Calculated properties

| formula | space group | functional | remark | result |
|---|---|---|---|---|
| rock-salt MgSe | Fm-3m | r2SCAN | - | cell volume V 163.1 Å³; number of formula units Z 4 |
| monoclinic Rb4ZnFe2GeS8 | P2 | r2SCAN | - | unit cell volume 447.2 Å³; number of atoms in the cell 16; volume per atom 27.95 Å³ |
| orthorhombic Hf5Bi | Cmmm | r2SCAN | - | unit cell volume 270.2 Å³; number of formula units Z 2 |
| hexagonal MnS | P63/mmc | PBEsol | not the ground state | volume of the unit cell (Z = 2) 49.49 Å³ |